First-principles data

| Crystal | Symmetry | System | Theory | Remark | Calculated Eg [eV] |
|---|---|---|---|---|---|
| Rb2KCu2Cl7 | I4/mmm | - | hybrid DFT (HSE06) | - | 0.00 |
| YSiBO5 | P3121 | - | hybrid DFT (HSE06) | - | 6.74 |
| CdGeS | Pmn2_1 | - | G0W0 with spin-orbit coupling | - | 1.13 |
| BaSm2Mo4O16 | C2/c | - | hybrid DFT (HSE06) | 4f levels left out | 5.02 |
| K7(O2)6Cl | R-3 | - | hybrid DFT (HSE06) | - | 2.33 |
| ZnNiPdO4 | Imma | - | r2SCAN+U | - | 0.18 |
| Cs3NbTe2S2 | Fmm2 | - | hybrid DFT (HSE06) | - | 2.43 |
| FrK2NbO4 | I-42m | [110], [001] shear strain component = +4.5% | B3PW91 | - | 5.50 |
| elpasolite cesium sodium scandium chloride | - | - | DD-r2SCANH | - | 7.70 |
| C2H5F6N2Bi | P2_1/c | fixed C2H5F6N2Sb cell | PBE0 | - | 5.24 |
| rhombohedral BaBiO3 | R-3 | - | hybrid DFT (HSE06) | - | 0.77 |
| Ni5CrO4(BO3)2 | Pmc2_1 | - | r2SCAN+U | - | 0.00 |